1. orthorhombic Ca1 N16 O24 U1 Zr22 (Pmm2, #25): r²SCANh total spin moment 0.00 μB/formula unit
2. UHSe (P-6m2): DFT (r2SCAN) net magnetic moment 3.0 μB per formula unit
3. shandite Rh3Tl2S2: DFT (r2SCAN) magnetic moment 0.00 μB per formula unit
4. rhombohedral C1 Pd3 (R-3c, #167): DFT (r2SCAN) total magnetic moment per formula unit 0.00 μB